First-principles data

Within r2SCAN meta-GGA, Sc2Zn2Ga (Cmmm) is found to have an energy above hull of 65 meV/atom, a cohesive energy of 3.24 eV/atom, a states at Fermi level of 0.70 per eV per atom, an unenhanced Sommerfeld coefficient of 8.30 mJ/(mol K²) and a density of 5.46 g/cm³.